Simulation summary

Formula; Space group; Theory; Unit-cell volume [Å³]; Number of atoms in the cell
ordered Sc₀.₂In₀.₄Al₀.₄N; No. 8; PET-MAD-S 1.6+D3(BJ) (machine-learned potential); 259.5; 20